DFT results

r2SCAN predicts that the neutral $\mathrm{V_{Cr}}$ defect in hexagonal CrScC$_{2}$ (P6$_{3}$/mmc) (Cr-rich) has a formation energy of 1.6 eV. r2SCAN+U gives the neutral $\mathrm{V_{O}}$ defect in perovskite UKO$_{3}$ (O-rich) a formation energy of 5.3 eV. LDA predicts that the neutral $\mathrm{Cr_{Zn}}$ defect (3-fold site) in triclinic ZnCrSF$_{5}$ (P1) (32-atom cell, from the pure elements) (remark: doubtful: it includes the strain energy of another functional's geometry) has a formation energy of 0.2 eV. r2SCAN+D3(BJ)-ATM gives the neutral $\mathrm{V_{N}}$ defect (4-fold site) in monoclinic Zr$_{5}$N$_{5}$O$_{2}$ (C2/m) (36-atom cell, from the pure elements) a formation energy of 3.8 eV. r2SCAN+SOC gives the neutral $\mathrm{V_{Pd}}$ defect in cubic PdYBa$_{2}$O$_{6}$ (Fm$\bar{3}$m) (40-atom cell, from the pure elements) a formation energy of 9.8 eV. PBEsol predicts that a neutral Zn-on-Te antisite in CaZnTeO5 (C2/c) (32-atom cell, from the pure elements) has a formation energy of 6.4 eV. r2SCAN gives the neutral $\mathrm{Mg_{Au}}$ defect in tetragonal Cu$_{2}$AuMg (P4/mmm) (32-atom cell, from the pure elements) a formation energy of 0.9 eV. PBEsol gives the neutral $\mathrm{V_{Ni}}$ defect in orthorhombic NiIr$_{3}$ (Pmmm) (32-atom cell, Ir-rich) a formation energy of 1.8 eV.